DFT results

MoAu [Pm-3m] by WC (remark: doubtful: it includes the strain energy of another functional's geometry) → ΔE_mix vs. Im-3m Mo and Im-3m Au 555.3 meV per atom